Task: estimate the r2SCAN result for AlOsMoLi [F4̄3m, no. 216].
Answer: unit-cell volume 220.2 Å³, number of formula units Z 4 and volume per atom 13.76 Å³